{"compound": "tetragonal MoVO5", "space_group": "P4/n", "method": "BEEF-vdW", "remark": "doubtful", "unit-cell volume (14 atoms) [Å³]": 214.3, "volume per atom [Å³]": 15.30}
{"compound": "monoclinic Cd3MgTi8", "space_group": "C2/m", "method": "HSE06", "cell volume [Å³]": 439.1, "number of formula units Z": 2}
{"compound": "AlSb", "space_group": "R-3m", "method": "TPSS", "unit-cell volume (hexagonal axes) [Å³]": 135.2, "number of atoms in the cell": 6}
{"compound": "tetragonal Hg2AgBSe4", "space_group": "I-4", "method": "PBEsol", "unit-cell volume [Å³]": 377.1, "number of atoms in the cell": 16}
{"compound": "monoclinic AuFeK2I6", "space_group": "P2_1/c", "method": "r2SCAN+rVV10", "unit cell volume [Å³]": 727.6, "number of formula units Z": 2}
{"compound": "tolbachite (CuCl2)", "space_group": "C2/m", "method": "r2SCAN+rVV10", "volume of the unit cell (6 atoms) [Å³]": 127.4}
{"compound": "hexagonal Ni3Ta", "space_group": "P6_3/mmc", "method": "r²SCAN", "unit-cell volume (Z = 2) [Å³]": 95.83}
{"compound": "TiAuCd3", "space_group": "P4/nmm", "method": "r2SCAN+rVV10", "volume of the unit cell (Z = 2) [Å³]": 192.8}